At the PBEsol level, a titanium-for-bismuth substitution (site 2 of 2) in a sheet of Bi$_2$InSbTe$_6$ (site fraction 1/4) (remark: doubtful) shows a substitution energy of -1.09 eV.
At the r2SCAN with the coupling to phonons level, Pt$_7$Zn in Fm$\bar{3}$m, no. 225 shows a Sommerfeld coefficient γ in r2SCAN of 34.32 mJ/(mol K²).
According to r2SCAN+rVV10, LuAgTe$_2$ in R$\bar{3}$m, no. 166 has a net moment of 0.00 μB/atom.
According to r2SCAN, Tl$_4$WO$_5$ in I4, no. 79 (spin polarization neglected) has a density of 9.85 g/cm³ and a cohesive energy of 4.49 eV/atom.
At the rev-vdW-DF2 level, PbSnSeS in P4mm shows an energy of formation of -0.53 eV/atom.
According to SCAN, CaSTe$_4$ in Cmcm, no. 63 has a density of states within about 0.4 eV of the Fermi level of 0.327 states/eV per atom.
According to MACE-MPA-0 (machine-learned potential), PtAgCuAl in Pmmm, no. 47 (uniaxial [010] strain of +1%) has an energy relative to the unstrained cell of 0.379 meV/atom and a uniaxial stress, positive in tension of 0.836 GPa.
At the PET-OMAD-S (machine-learned potential) level, PtCuSn$_2$ in P$\bar{3}$m1, no. 164 shows a shear modulus (Hill average) of 36.72 GPa, a Young's modulus (Hill average) of 98.50 GPa, an elastic constant C11 of 138.0 GPa, an elastic constant C12 of 90.72 GPa, an elastic constant C13 of 72.19 GPa and an elastic constant C33 of 188.2 GPa.
According to r2SCAN, La$_2$AgAl in Fm$\bar{3}$m, no. 225 (remark: the magnetic order is undecided) has a largest atomic moment of 0.08 μB, a magnetisation of 0.04 T, a size of the spin polarisation at Fermi level of 27 % and a lead of parallel spins over the best other order of 2 meV per magnetic atom.
At the r2SCAN+rVV10 level, Tl2S in P31m (remark: without LO-TO splitting) shows a top optical phonon of 178 cm-1.
At the mBJ level, Mg$_3$S$_2$Se in I$\bar{4}$m2, no. 119 shows a calculated smallest direct gap of 4.461 eV.
At the r2SCAN level, antifluorite dipotassium telluride shows a density of 2.50 g/cm³, an energy above competing phases of -179 meV/atom and a cohesive energy of 2.55 eV/atom. In the lab, it shows a density of 2.52 g/cm³ (fluorite, pycnometric) and a cohesive energy of 2.52 eV per atom (heats of formation).
At the PBE+D3(BJ) level, a 2D sheet of ZnSn$_3$O$_4$ in I4mm, no. 107 (3 monolayers) shows a cleavage energy of 0.50 J/m2.
According to r2SCAN, CdCS$_3$ in R$\bar{3}$c, no. 167 has a volume of 20.2 Å³/atom.
According to r2SCAN, rock-salt ScSb in Fm-3m (at 1.5 GPa) has a phonon-limited resistivity at 300 K of 15.3 μΩ cm.
According to PBE, SrPt$_2$ in P6/mmm, no. 191 has a bulk modulus of 83 GPa.
At the r2SCAN+rVV10 level, (H$_3$O)Cl in R3m, no. 160 shows a net moment of 0.00 μB/atom.
At the r2SCAN level, MgVO(PO4)F2 in Aea2 shows an energy of formation of -2.78 eV/atom.
At the r2SCAN level, CaO$_3$(BrO$_3$) in Cc, no. 9 shows a density of 3.00 g/cm³, an energy above competing phases of 171 meV/atom and a cohesive energy of 3.24 eV/atom.
According to r2SCAN+U fit to orders, Monte Carlo, KNiCoF$_6$ in P4$_2$/mmc, no. 131 (transition: Néel) has a Néel temperature by the fit to orders of 371 K.
According to PBE, NbVN$_2$ in P$\bar{6}$m2, no. 187 has a density of states within about 0.2 eV of the Fermi level of 0.314 states/eV per atom and a mean Fermi velocity of 3.093 10⁵ m/s.
According to WC, Au in Fm-3m has a density of states within about 0.4 eV of the Fermi level of 0.305 states/eV per atom.
According to GW (G₀W₀@PBE), Zn$_2$SSe in P$\bar{4}$m2, no. 115 (+4.5% (001) biaxial strain, out-of-plane dimension fixed) has a calculated smallest direct gap of 2.204 eV.
According to revPBE+D3(BJ), cesium magnesium bromide in P6₃/mmc (in the CsCdBr₃ lattice) has a calculated band gap of 4.05 eV.